ZnAu8Ni2 (space group C2/m, no. 12) was studied in r²SCAN, where its resistivity times mean free path along worst axis equals 13.4 ×10⁻¹⁶ Ω m².
Sn3Pd12Sb (space group P4/mmm, no. 123) was studied in r²SCAN, where its resistivity times mean free path along worst axis equals 53.2 ×10⁻¹⁶ Ω m².